At the r2SCAN level, Ga2InY5 (I4/mcm) shows an elastic shear modulus of 38.7 GPa, a modulus of elasticity of 95.7 GPa, a ν of 0.24, a crystallographic density Dx of 5.37 g/cm3, an incompressibility K of 60.1 GPa and a Ranganathan–Ostoja-Starzewski anisotropy index of 0.56.
At the r2SCAN+U level, LaFe4Cm3O12 (Pm) shows a number of electrons in occupied 5d states per La atom of 1.2, an occupied La 5d band center relative to the valence band maximum of -3.12 eV, a number of electrons in occupied 4f states per La atom of 0.2, an occupied La 4f band center relative to the valence band maximum of -2.13 eV, a number of electrons in occupied 3d states per Fe atom of 5.7 and an occupied Fe 3d band center relative to the valence band maximum of -5.56 eV.